r²SCAN gives W₃MnCo₄B₄ (Pm, No. 6) a net moment per formula unit of 0.00 μB. r²SCAN predicts that YbMn2Si2 (I4/mmm) has a magnetic moment per formula unit of 0.00 μB. r²SCAN+U gives PbNi₂HfO₆ (R3, No. 146) a net moment m per formula unit of 0.00 μ_B. r²SCAN+U predicts that NiGaF₅ (Pnna, No. 52) (remark: the magnetic order is undecided) has a total magnetic moment of 2.00 μB/formula unit.